{"compound": "NiPS4", "space_group": "C2/m", "method": "HSE06", "net magnetic moment [μB per formula unit]": 1.00}
{"compound": "AsFTe", "space_group": "P21", "method": "r2SCAN+rVV10", "net magnetic moment [μB per formula unit]": 0.00}
{"compound": "ZrBr (zirconium monobromide)", "space_group": "R-3m", "method": "r2SCAN+rVV10", "net magnetic moment [μB per formula unit]": 0.00}
{"compound": "NiFe", "space_group": "Pm-3m", "method": "HSE06", "net magnetic moment [μB per formula unit]": 4.12}
{"compound": "AsNNiTh", "space_group": "P4/nmm", "method": "r2SCAN+rVV10", "net magnetic moment [μB per formula unit]": 0.00}
{"compound": "B2CZr2", "space_group": "R-3m", "method": "PBE", "net magnetic moment [μB per formula unit]": 0.00}
{"compound": "VS2 (vanadium disulfide)", "space_group": "R-3m", "method": "r2SCAN+D3(BJ)", "net magnetic moment [μB per formula unit]": 0.96}
{"compound": "Ta3W", "space_group": "P4/mmm", "method": "r2SCAN", "net magnetic moment [μB per formula unit]": 0.00}